- Ta2NbS6 (C2/m): rev-vdW-DF2 unit cell volume (Z = 2) 356.0 Å³
- TlPdSe₂ (thallium palladium selenide) (R3̄m): HSE unit cell volume (hexagonal axes) 2139 Å³, number of formula units Z 18